DFT results

Compound; Space group; Method; Result
CsYCrO4; Pbcm; PBE+U; unit-cell volume (Z = 4) 436.0 Å³
Mn2ThO6; P-31m; r2SCAN+U; unit-cell volume (9 atoms) 106.4 Å³
Li2GeTe3; P1; r²SCAN; "volume of the conventional unit cell 353.5 Å³; number of atoms in the cell 12"
Sc2Se3; Fddd; BEEF-vdW; "volume of the unit cell 1986 Å³; number of formula units Z 16; volume per atom 24.83 Å³"
YZrPSe; R3m; r²SCAN; unit cell volume (hexagonal axes, 12 atoms) 257.8 Å³
Li5SbTe; P4/mmm; HSE06+D3; volume of the unit cell (Z = 1) 124.6 Å³
FeTaO4 (iron(III) tantalate); C2/m; MACE-MPA-0 (machine-learned potential); "unit cell volume 318.1 Å³; number of formula units Z 4"
Al2SiO2N2; Pm; r²SCAN; "unit cell volume 153.3 Å³; number of formula units Z 2"
VMnGa2; P4/mmm; r²SCAN; cell volume V (4 atoms) 55.36 Å³
Sr2NiTeO6; P4/mbm; PBE; "conventional cell volume 261.0 Å³; number of formula units Z 2; volume per atom 13.05 Å³"
HfTiC; R3m; PBE; "unit cell volume (hexagonal axes) 133.5 Å³; number of formula units Z 3"
Pd2NiSi6; P-3m1; rSCAN; "conventional cell volume (9 atoms) 135.2 Å³; volume per atom 15.03 Å³"
HfO2; Pca21; HSE06; "conventional cell volume 133.7 Å³; number of atoms in the cell 12"
Sr2SiF8; C2/m; PBEsol; conventional cell volume (Z = 2) 309.3 Å³
MgZn7O8; Pm; PET-OMat-S (machine-learned potential); volume of the conventional unit cell (16 atoms) 198.2 Å³
α-GeTe; R3m; LDA; "volume of the conventional unit cell (hexagonal axes) 154.8 Å³; number of formula units Z 3"
ZrSeTe; P3m1; PBE+D3(BJ); "unit cell volume 79.38 Å³; number of atoms in the cell 3; volume per atom 26.46 Å³"
MoBO4; I41/amd; r2SCANh; "volume of the conventional unit cell (24 atoms) 209.8 Å³; volume per atom 8.740 Å³"
Ba2Ca(BO3)2; C2/m; r²SCAN; "conventional cell volume 304.3 Å³; number of formula units Z 2; volume per atom 13.83 Å³"
CuCoTiO4; Imma; r²SCAN; unit cell volume (28 atoms) 299.3 Å³
LiZrIrSi; F-43m; PET-OMat-S (machine-learned potential); cell volume (16 atoms) 239.0 Å³
Mg4VO5; I4/m; r2SCAN+rVV10; cell volume V (20 atoms) 187.0 Å³
hexagonal La2O3; P-3m1; r2SCAN+U; "cell volume 82.15 Å³; number of atoms in the cell 5"
Hf8C4N; R-3m; r²SCAN; "cell volume (hexagonal axes) 583.4 Å³; number of atoms in the cell 39; volume per atom 14.96 Å³"